compound, symmetry, case, method, result
Ni15CuGe4, P4/mmm, -, r2SCAN, energy above the convex hull 22 meV per atom; cohesive energy 4.63 eV per atom; total density of states (TDOS) at EF 0.70 per eV per atom; γ_band 33.2 mJ/(mol K²); mass per unit volume 9.34 g cm⁻³
Au2La3Mg3Pt, "P-62m, No. 189", -, r2SCAN, energy above the convex hull 15 meV per atom; cohesive energy 4.05 eV per atom; total density of states (TDOS) at EF 0.82 per eV per atom; γ_band 17.37 mJ/(mol K²); mass per unit volume 8.01 g cm⁻³; heat of formation with spin-orbit effects included -0.789 eV per atom
LiNaNb2Se4, "P-3m1, No. 164", -, r2SCAN, isochoric heat capacity CV at T = 50 K 39.2 J/(mol K); isochoric heat capacity CV at T = 100 K 110.4 J/(mol K); isochoric heat capacity CV at T = 200 K 168.0 J/(mol K); isochoric heat capacity CV at T = 298 K 184.8 J/(mol K); isochoric heat capacity CV at T = 600 K 196.0 J/(mol K); isochoric heat capacity CV at T = 1000 K 198.4 J/(mol K)
CsRb2Ag2Cl7, I4/mmm, -, r²SCAN+rVV10, energy above the convex hull 5 meV per atom; cohesive energy 3.03 eV per atom; total density of states (TDOS) at EF 0.18 per eV per atom; γ_band 5.2 mJ/(mol K²); mass per unit volume 3.78 g cm⁻³
AlNiS7Sm3, "P63, No. 173", -, r2SCAN, lattice vibrational entropy at 50 K 36 J/(mol K); lattice vibrational entropy at 100 K 114 J/(mol K); lattice vibrational entropy at 200 K 257 J/(mol K); lattice vibrational entropy at 298 K 360 J/(mol K); lattice vibrational entropy at 600 K 558 J/(mol K); lattice vibrational entropy at 1000 K 708 J/(mol K)
Tl2NiI6, C2/m, -, r²SCAN+U+rVV10, energy above the convex hull 118 meV per atom; total density of states (TDOS) at EF 0.49 per eV per atom; γ_band 10.35 mJ/(mol K²); mass per unit volume 6.54 g cm⁻³; heat of formation with spin-orbit effects included -0.278 eV per atom
CoFe2Mn, "I4/mmm, No. 139", -, PBEsol+DMFT, Sommerfeld coefficient 36.628 mJ/(mol K²)
Ga3LaRu, "Pm-3m, No. 221", -, r2SCAN, energy above the convex hull 99 meV per atom; cohesive energy 4.28 eV per atom; total density of states (TDOS) at EF 0.25 per eV per atom; γ_band 2.95 mJ/(mol K²); mass per unit volume 7.04 g cm⁻³
ordered YGa2.5Al0.5, "I4/mmm, No. 139", -, r2SCAN, energy above the convex hull 71 meV per atom; cohesive energy 3.77 eV per atom; total density of states (TDOS) at EF 0.43 per eV per atom; γ_band 4.04 mJ/(mol K²); mass per unit volume 6.01 g cm⁻³
Co4FeNi2, "Cm, No. 8", -, PBEsol+DMFT, Sommerfeld coefficient 98.56 mJ/(mol K²)
FeSn4Y2, "Amm2, No. 38", "double counting: fixed, bands: r2scan, kelvin: 600", r²SCAN+DMFT at 600 K with a fixed double counting, magnetic-ion PDOS normalized to the total DOS at the poorer DMFT gap edge (0 when the gap is absent or determined by a wide band) 0.00 %; electronic heat capacity coefficient by DMFT 26.6 mJ/(mol K²)
BiNb6Sb, "Pm-3, No. 200", -, PET-OMAD-S (machine-learned potential), linear CTE α_avg (300 K) 8.273 10⁻⁶/K; thermodynamic Grüneisen parameter γth at 300 K 1.883; Cp(300 K) 192.80 J/(mol K); standard entropy at 298.15 K 273.12 J/(mol K)
N3SnSr2Y, "C2/m, No. 12", -, "PET-MAD, harmonic, at constant volume, on a structure that the potential relaxed and DFT didn't", MLIP harmonic CV(298 K) 151.2 J/(mol K)
PdSnTe4, "P2/m, No. 10", -, r²SCAN+rVV10, energy above the convex hull 23 meV per atom; cohesive energy 3.24 eV per atom; total density of states (TDOS) at EF 0.42 per eV per atom; γ_band 6.00 mJ/(mol K²); mass per unit volume 7.44 g cm⁻³; heat of formation with spin-orbit effects included -0.246 eV per atom
CoNi, "R-3m, No. 166", -, PBEsol+DMFT, Sommerfeld coefficient 35.60 mJ/(mol K²)
Rb2Ge2S5, C2/c, -, r²SCAN+rVV10, isochoric heat capacity CV at T = 50 K 81.9 J/(mol K); isochoric heat capacity CV at T = 100 K 135.9 J/(mol K); isochoric heat capacity CV at T = 200 K 185.4 J/(mol K); isochoric heat capacity CV at T = 298 K 203.4 J/(mol K); isochoric heat capacity CV at T = 600 K 218.7 J/(mol K); isochoric heat capacity CV at T = 1000 K 222.3 J/(mol K)
Ca2NNbO3, "Cmc21, No. 36", -, r2SCAN, isochoric heat capacity CV at T = 50 K 15.4 J/(mol K); isochoric heat capacity CV at T = 100 K 52.5 J/(mol K); isochoric heat capacity CV at T = 200 K 109.2 J/(mol K); isochoric heat capacity CV at T = 298 K 136.5 J/(mol K); isochoric heat capacity CV at T = 600 K 162.4 J/(mol K); isochoric heat capacity CV at T = 1000 K 170.1 J/(mol K)
PtGeO4, P2/m, -, "hybrid HSE06, quasi-harmonic to first order, at constant pressure, with the electrons' part, if any", Cp(300 K) from HSE06 103.2 J/(mol K)
CoPdPt2, "R3m, No. 160", -, r2SCAN, energy above the convex hull 41 meV per atom; cohesive energy 5.14 eV per atom; total density of states (TDOS) at EF 0.99 per eV per atom; γ_band 9.36 mJ/(mol K²); mass per unit volume 16.12 g cm⁻³; heat of formation with spin-orbit effects included -0.083 eV per atom
FePd7, Fm-3m, -, r2SCAN, energy above the convex hull 38 meV per atom; cohesive energy 4.24 eV per atom; total density of states (TDOS) at EF 1.03 per eV per atom; γ_band 19.36 mJ/(mol K²); mass per unit volume 11.33 g cm⁻³
As6BaCo10, "Pnma, No. 62", -, r2SCAN, energy above the convex hull 60 meV per atom; cohesive energy 4.14 eV per atom; total density of states (TDOS) at EF 0.46 per eV per atom; γ_band 18.2 mJ/(mol K²); mass per unit volume 7.83 g cm⁻³
Co3Sc2Ta, "Cmmm, No. 65", -, r2SCAN, energy above the convex hull 0.0 meV per atom; cohesive energy 5.33 eV per atom; total density of states (TDOS) at EF 0.33 per eV per atom; γ_band 4.68 mJ/(mol K²); mass per unit volume 8.18 g cm⁻³; heat of formation with spin-orbit effects included -0.303 eV per atom
Co4Ir2NiRh, "P4/mmm, No. 123", -, r2SCAN, energy above the convex hull 59 meV per atom; cohesive energy 5.37 eV per atom; total density of states (TDOS) at EF 0.78 per eV per atom; γ_band 14.72 mJ/(mol K²); mass per unit volume 13.08 g cm⁻³; heat of formation with spin-orbit effects included 0.036 eV per atom
B4CaCo, "Pbam, No. 55", -, r2SCAN, energy above the convex hull 53 meV per atom; cohesive energy 5.63 eV per atom; total density of states (TDOS) at EF 0.13 per eV per atom; γ_band 1.86 mJ/(mol K²); mass per unit volume 4.23 g cm⁻³